DFT results

Pnma PdGe(011) on Pnna BiTaO4(010) / r²SCAN+rVV10 (remark: this method failed a lab check: work of separation) / work of separation W_sep: 0.890 J m-2
Zr3Ge(110) deposited on HfRu(110) / r²SCAN+rVV10 / work of separation W_sep: 3.84 J m-2 / minimum distance across the interface d_min: 2.52 Å / contact potential difference: -0.70 eV
calcium fluoride (110) deposited on hexaindium heptasulfide (101) / r²SCAN+rVV10 / work of separation W_sep: 0.394 J m-2 / minimum distance across the interface d_min: 2.24 Å / potential step due to the interface dipole: -1.48 eV
nickel(100) deposited on polar orthorhombic zirconia(100) / r²SCAN+rVV10 (remark: this method failed a lab check: work of separation) / work of separation W_sep: 2.03 J m-2
P-3m1 Sb2Te(0001) on C2/m AlNbO4(001) / r²SCAN+rVV10 (remark: this method failed a lab check: work of separation) / work of separation W_sep: 0.29 J m-2
CuAu(101) deposited on tellurium dioxide (101) / r²SCAN+rVV10 (remark: this method failed a lab check: a work of adhesion's change between two substrates) / work of separation W_sep: 0.680 J m-2 / work of adhesion (capped at twice the metal surface energy): 0.680 J m-2 / θ_c: 121 °
R-3m PtCoO2(01-12) on R-3m PdCoO2(01-12), fit 2 / r²SCAN+rVV10 / work of separation W_sep: 1.74 J m-2 / minimum distance across the interface d_min: 1.94 Å / contact potential difference: 0.0519 eV
arsenic telluride (001) deposited on Li2CeP2(0001) / r²SCAN+rVV10 / work of separation W_sep: 0.48 J m-2 / minimum distance across the interface d_min: 2.56 Å / potential step due to the interface dipole: 1.17 eV
zinc selenide (110) deposited on strontium titanate (110) / r²SCAN+rVV10 / work of separation W_sep: 1.04 J m-2 / minimum distance across the interface d_min: 2.01 Å / potential step due to the interface dipole: 1.57 eV
I41/amd Mg2NF(001) on Pm-3m ScF3(100) / r²SCAN+rVV10 / work of separation W_sep: 0.78 J m-2 / minimum distance across the interface d_min: 2.00 Å / potential step due to the interface dipole: -1.25 eV
lanthanum copper oxyselenide (100) deposited on zinc telluride (110) / r²SCAN+rVV10 / work of separation W_sep: 0.45 J m-2 / minimum distance across the interface d_min: 2.53 Å / potential step due to the interface dipole: -0.77 eV
zirconium silicon sulfide (001) deposited on LaRh2(100) / r²SCAN+rVV10 / work of separation W_sep: 1.84 J m-2 / minimum distance across the interface d_min: 2.32 Å / contact potential difference: 0.86 eV
CuAl(001) deposited on NbAu2(10-10) / r²SCAN+rVV10 / work of separation W_sep: 3.82 J m-2 / minimum distance across the interface d_min: 2.60 Å / contact potential difference: -0.16 eV
C2/c PrNbO4(110) on P63mc CdS(11-20) / r²SCAN+rVV10 / work of separation W_sep: 0.74 J m-2 / minimum distance across the interface d_min: 2.19 Å / potential step due to the interface dipole: -1.04 eV
niobium monoxide (100) deposited on barium germanate (001) / r²SCAN+rVV10 (remark: this method failed a lab check: work of separation) / work of separation W_sep: 1.49 J m-2
chromium antimonide (10-10) deposited on scandium monogermanide (010) / r²SCAN+rVV10 / work of separation W_sep: 1.61 J m-2 / minimum distance across the interface d_min: 2.72 Å / contact potential difference: 2.22 eV
YNiBi(100) deposited on HgCdTe2(001) [zincblende (100)] / r²SCAN+rVV10 / work of separation W_sep: 1.42 J m-2 / minimum distance across the interface d_min: 2.56 Å / potential step due to the interface dipole: -0.597 eV
calcium fluoride (110) deposited on copper tantalum sulfide (110) / r²SCAN+rVV10 / work of separation W_sep: 0.575 J m-2 / minimum distance across the interface d_min: 1.96 Å / potential step due to the interface dipole: -1.07 eV
zirconium pentatelluride (010) deposited on α-W(110) / r²SCAN+rVV10 / work of separation W_sep: 1.58 J m-2 / minimum distance across the interface d_min: 2.66 Å / contact potential difference: -0.554 eV
Ba3In2O6(001) deposited on platinum diarsenide (100) / r²SCAN+rVV10 / work of separation W_sep: 0.910 J m-2 / minimum distance across the interface d_min: 1.91 Å
Pnma NiSi(011) on Pna21 MgSiN2(100) / r²SCAN+rVV10 (remark: this method failed a lab check: work of separation) / work of separation W_sep: 2.79 J m-2
scandium trialuminide (100) deposited on rhombohedral germanium telluride (11-20) / r²SCAN+rVV10 (remark: this method failed a lab check: work of separation) / work of separation W_sep: 1.36 J m-2
I4/mmm Ba2ZrO4(001) on Pm-3m SrZrO3(100) / r²SCAN+rVV10 / work of separation W_sep: 2.66 J m-2 / minimum distance across the interface d_min: 2.12 Å / potential step due to the interface dipole: -1.12 eV
Fm-3m ThN(111) on Fm-3m TaN(100) / r²SCAN+rVV10 / work of separation W_sep: 2.84 J m-2 / minimum distance across the interface d_min: 2.48 Å / contact potential difference: 0.657 eV